According to SevenNet-l3i5 (machine-learned potential), tetragonal LiNi2Al [P4/mmm] has a volume of the unit cell (4 atoms) of 45.60 Å³.